Simulation summary

compound  space group  method  remark  result
Al$_2$Co  P2$_1$/c  r2SCAN  the magnetic order is undecided  total magnetic moment per formula unit 0.23 μB
Rh$_2$AgNaO$_4$  P2/m  r2SCAN  -  total spin moment 0.00 μB/formula unit
Fe$_2$AlCo$_3$  P$\bar{3}$m1  PBEsol  -  total spin moment 9.65 μB per formula unit
In$_3$Ge$_2$  Pm$\bar{3}$m  r2SCAN  -  magnetic moment 0.00 μB/formula unit